Mg2ZrTiO6 [R3], +2% biaxial strain in the (11-20) plane; r²SCAN; median energy of the optical transitions 7.598 eV; energy relative to the unstrained cell 7.675 meV/atom; mean in-plane stress, positive in tension 5.806 GPa
ZnTa2O6 (zinc tantalate) [#5]; r²SCAN; median energy of the optical transitions 8.574 eV